First-principles data

Calculations on WFeRu6 in P4/mmm with PBEsol+DMFT (remark: not the ground state) yield an electronic heat capacity coefficient γ of 38.760 mJ/(mol K²).

With PBEsol+DMFT, we obtain for orthorhombic iron platinum nickel boride (FePtNi₂B₂) in #42 an electronic heat capacity coefficient γ of 16.392 mJ/(mol K²).

Calculations on CrB-type ZrAl in Cmcm with PET-OMAD-S (machine-learned potential) yield a lowest optical phonon at the zone centre (negative if imaginary) of 125.8 cm⁻¹, a mean linear thermal expansion coefficient at 300 K of 6.791 10⁻⁶/K, a mean Grüneisen parameter at 300 K of 1.057, a heat capacity at constant pressure at 300 K of 45.82 J/(mol K) and an entropy at 298.15 K of 58.02 J/(mol K).

Calculations on CaCr4O8 in R-3m with r²SCAN+U yield an energy above hull of 108 meV/atom, a states at Fermi level of 0.32 per eV per atom, an unenhanced Sommerfeld coefficient of 9.8 mJ/(mol K²) and a density of 3.88 g/cm³.